1. Ti5VC3N3 [P3m1]: DFT (r2SCAN) volume of the conventional unit cell 115.4 Å³, number of atoms in the cell 12
2. ErCr6Si6 [Cmcm]: DFT (PBE) volume of the conventional unit cell 692.1 Å³, number of formula units Z 4, volume per atom 13.31 Å³
3. barium orthosilicate [I4/mmm]: PET-MAD-S 1.6 (machine-learned potential) volume of the conventional unit cell 195.7 Å³, number of atoms in the cell 14
4. Ca5Au4Mg [P4/mmm]: SOGGA volume of the conventional unit cell 240.4 Å³, number of atoms in the cell 10, volume per atom 24.04 Å³
5. BaAl2 [Fd-3m]: DFT (PBEsol) volume of the conventional unit cell (Z = 8) 591.1 Å³
6. TiCoNiZn [F-43m]: DFT (PBEsol) volume of the conventional unit cell 190.8 Å³, number of atoms in the cell 16, volume per atom 11.92 Å³
7. ScNiPt4Ga2 [P4/mmm]: DFT (r2SCAN) volume of the conventional unit cell 117.5 Å³, number of atoms in the cell 8
8. Cl [Cmce]: r²SCAN+D3(BJ) volume of the conventional unit cell (8 atoms) 208.0 Å³
9. MgCdTeS [Cm]: DFT (r2SCAN) volume of the conventional unit cell (16 atoms) 462.1 Å³
10. TiNb [Cmmm]: DFT (r2SCAN) volume of the conventional unit cell 70.96 Å³, number of formula units Z 2
11. RaBaTi2S6 [P3m1]: DFT (r2SCAN) volume of the conventional unit cell (Z = 1) 239.0 Å³, volume per atom 23.90 Å³
12. bismuth antimonate [P-4m2]: DFT (PBE) volume of the conventional unit cell (6 atoms) 79.79 Å³
13. Ra2AsI [R-3m]: hybrid DFT (HSE06) volume of the conventional unit cell (hexagonal axes, Z = 3) 552.6 Å³
14. SnSb2O6 [R3]: DFT (PBEsol) volume of the conventional unit cell (hexagonal axes, Z = 3) 406.0 Å³
15. V5Ge [Cmmm]: PET-OMAD-S (machine-learned potential) volume of the conventional unit cell (Z = 2) 156.2 Å³, volume per atom 13.02 Å³
16. SrCuSb2O5 [R-3]: DFT (r2SCAN) volume of the conventional unit cell (hexagonal axes, 162 atoms) 2514 Å³
17. CaY2P [R-3m]: MACE-MPA-0 (machine-learned potential) volume of the conventional unit cell (hexagonal axes, 12 atoms) 375.7 Å³
18. Ga2I3 [P21/c]: MACE-MPA-0 (machine-learned potential) volume of the conventional unit cell 841.5 Å³, number of atoms in the cell 20, volume per atom 42.07 Å³
19. TiIn [Pm-3m]: MACE-MPA-0 (machine-learned potential) volume of the conventional unit cell 38.91 Å³, number of formula units Z 1, volume per atom 19.46 Å³
20. rhodium sesquisulfide [R-3c]: DFT (r2SCAN) volume of the conventional unit cell (hexagonal axes) 489.9 Å³, number of formula units Z 6
21. Ra2Cr2Ti4O13 [C2/m]: r²SCAN+U volume of the conventional unit cell (Z = 2) 541.0 Å³
22. Sn2Si4C5Ge [Cm]: DFT (PBEsol) volume of the conventional unit cell (24 atoms) 323.7 Å³
23. NbSi [Pnma]: DFT (r2SCAN) volume of the conventional unit cell 122.9 Å³, number of atoms in the cell 8
24. MgCd2ZnTe4 [R3m]: DFT (LDA) volume of the conventional unit cell (hexagonal axes) 763.7 Å³, number of formula units Z 3